Computed values

Formula; Space group; Method; Bulk elastic modulus [GPa]
AlGaZnSeTe₃; P1, #1; SevenNet-l3i5 (machine-learned potential); 31
Ta₇Zn₄Mg₈LiN₂₀; P1, #1; DFT-r2SCAN; 121